As3P (space group Cmcm) / r²SCAN / Re(ε) at 633 nm: 6.3 / imaginary dielectric function ε_2(633 nm): 22
cubic tricobalt tetraselenide / r²SCAN / largest phonon frequency in the Brillouin zone: 296 cm⁻¹ / average phonon frequency: 197 cm⁻¹ / Debye temperature from the mean lattice vibrational frequency: 377 K / largest phonon band gap: 0 cm⁻¹ / E_ZPE: 36.6 meV per atom / c_v at 298 K: 0.327 J g⁻¹ K⁻¹
Rb2Cu2CrTe4 (space group #12) / r2SCAN+rVV10 / total magnetic moment per atom: 0.00 μB/atom
Zn2GaAl9 (space group #123) / r²SCAN / closest Zn–Al contact distance: 2.79 Å / minimum Al–Al interatomic distance: 2.80 Å / closest Ga–Al contact distance: 2.82 Å
NbNi2Pd (space group Pmmn) / r²SCAN / Ni quadrupolar coupling magnitude: 5.93 MHz / max. NQR freq. (Ni): 2.97 MHz / electric field gradient (EFG) V_zz at palladium nuclei: 11.0 ×10²¹ V/m² / η_Q(Pd): 0.20 / Pd quadrupolar coupling magnitude: 175 MHz / max. NQR freq. (Pd): 52.2 MHz
In7GaO12 (space group #15), Sn-for-In substitution, site 4e at 0 0.71 0.25, in the growth that favours it most / r2SCAN with HSE06 band edges (remark: Its formation energy is below zero at every Fermi level, so either the crystal takes up this defect in bulk, or a competing phase that would limit it isn't listed) / ΔE_f(q = +1) with the Fermi energy at the VBM: -2.99 eV / ΔE_f(q = 0) with the Fermi energy at the VBM: -0.36 eV
GaAs0.3125P0.6875/AlAs0.875P0.125 on In0.375Ga0.625P(001) / HSE06+SOC / CBO (AlAs0.875P0.125 − GaAs0.3125P0.6875): -0.242 eV / VBO (GaAs0.3125P0.6875 − AlAs0.875P0.125): 0.380 eV / computed bandgap of GaAs0.3125P0.6875: 1.795 eV / computed bandgap of AlAs0.875P0.125: 1.933 eV
Ag3PtBr6F2 (space group #12) / HSE06 / computed min. direct gap: 0.05 eV